Computed values

HgPoCl [C2/m]
functional: r2SCAN+rVV10
distance to the next valence band: 0.93 eV

MgBe2P2 [P-3m1]
functional: r2SCAN meta-GGA
distance to the next valence band: 0.00 eV

Cs3PrSm2Se6 [C2/m]
functional: r2SCAN+rVV10
distance to the next valence band: 0.00 eV

ordered Rb0.4Na0.6H [C2/m]
functional: r2SCAN meta-GGA
distance to the next valence band: 0.20 eV

Ba5Ga4Se10 [Fmm2]
functional: r2SCAN+rVV10
distance to the next valence band: 0.05 eV

C18H14O3 [P-1]
functional: r2SCAN+rVV10
distance to the next valence band: 0.02 eV

Cs2VTe2S [C2/m]
functional: r2SCAN+rVV10
distance to the next valence band: 0.40 eV

Ba3Ga2HfO8 [P-3m1]
functional: r2SCAN meta-GGA
distance to the next valence band: 0.00 eV